Ti3Se4 (C2/m) by PBEsol → volume of the unit cell (14 atoms) 262.5 Å³
ScHfO2Br2 (Pmm2) by HSE06+D3 → volume of the unit cell 235.3 Å³, number of atoms in the cell 12
C2CdN2Ni (Cm, no. 8) by r²SCAN+rVV10 → volume of the unit cell 505.8 Å³, number of atoms in the cell 36, volume per atom 14.05 Å³
H2Mg (Fm-3m, no. 225) by MS2 → volume of the unit cell 104.8 Å³, number of formula units Z 4
PdSi9 (P-3m1, no. 164) by r²SCAN → volume of the unit cell (Z = 8) 1566 Å³, volume per atom 19.58 Å³
Al3CuRu2W2 (P4mm, no. 99) by LDA → volume of the unit cell 112.9 Å³, number of formula units Z 1
thortveitite-type As2Mg2O7 by PBE → volume of the unit cell (22 atoms) 270.1 Å³
CuMg8Hg2MoTe12 (P1) by r²SCAN+rVV10 → volume of the unit cell (24 atoms) 783.6 Å³
AsC2SeSn4 (P-6m2, no. 187) by MACE-MPA-0 (machine-learned potential) → volume of the unit cell 147.0 Å³, number of atoms in the cell 8
orthorhombic SSn (Pnma, no. 62) by LDA → volume of the unit cell 182.3 Å³, number of atoms in the cell 8
α-quartz GeO2 by rigid-ion Morse (force field) → volume of the unit cell 149.6 Å³, number of formula units Z 3, volume per atom 16.62 Å³
ZrHfO4 (I-4m2) by MACE-MPA-0 (machine-learned potential) → volume of the unit cell (12 atoms) 175.6 Å³
CN5Nb5Ti (P4mm, no. 99) by PBEsol → volume of the unit cell (Z = 1) 124.9 Å³, volume per atom 10.41 Å³
hexagonal La2O3 (P-3m1, no. 164) by LAK → volume of the unit cell (5 atoms) 84.84 Å³
Sn(PO4)F·H2O (P21/c, no. 14) by r²SCAN → volume of the unit cell 471.6 Å³, number of formula units Z 4
Cd3Cs2Se4 (Ibam, no. 72) by HSE06 → volume of the unit cell (Z = 4) 1210 Å³
G-type La2O7Si2 by r²SCAN → volume of the unit cell 631.4 Å³, number of formula units Z 4
Ge3Si6Sn (I-4m2, no. 119) by LDA → volume of the unit cell 427.0 Å³, number of formula units Z 2, volume per atom 21.35 Å³
IrO2 (P42/mnm, no. 136) by r²SCAN+D3(BJ)-ATM → volume of the unit cell (Z = 2) 63.41 Å³
AlFeN2 (P-4m2, no. 115) by r²SCAN → volume of the unit cell 171.5 Å³, number of atoms in the cell 16
AgAlAs2P2 (C2, no. 5) by MACE-MPA-0 (machine-learned potential) → volume of the unit cell (12 atoms) 259.3 Å³
BNiPt2Y (P4/mmm, no. 123) by BLYP → volume of the unit cell 80.27 Å³, number of formula units Z 1, volume per atom 16.05 Å³
Ga3Mg2Zn2 (C2/m, no. 12) by r²SCAN → volume of the unit cell 249.6 Å³, number of atoms in the cell 14, volume per atom 17.83 Å³
marcasite-type N2Ru by r²SCAN → volume of the unit cell 53.86 Å³, number of formula units Z 2
MoIr (R-3m) by MS0 → volume of the unit cell (hexagonal axes) 87.23 Å³, number of atoms in the cell 6
Y6PbGeC2 (Fm-3m) by r²SCAN → volume of the unit cell (Z = 4) 918.2 Å³, volume per atom 22.96 Å³
AgF6Tc (R-3, no. 148) by PBEsol → volume of the unit cell (hexagonal axes) 348.7 Å³, number of atoms in the cell 24, volume per atom 14.53 Å³
AlCTi2 (R-3m, no. 166) by r²SCAN → volume of the unit cell (hexagonal axes, Z = 3) 167.0 Å³
FeSi-type CoSi by r²SCAN → volume of the unit cell (Z = 4) 84.24 Å³, volume per atom 10.53 Å³
BaPtS6Te (P-31c, no. 163) by r²SCAN → volume of the unit cell (Z = 2) 477.6 Å³, volume per atom 26.54 Å³
zinc-blende InP by PBEsol → volume of the unit cell 202.7 Å³, number of formula units Z 4, volume per atom 25.33 Å³
AgBiOSe (P4/nmm) by r²SCAN → volume of the unit cell (Z = 2) 152.6 Å³